DFT results

According to r2SCAN+U, CoFeCrO4 (cobalt iron chromium oxide) (Imma) has a cell volume V of 291.8 Å³ and a number of atoms in the cell of 28.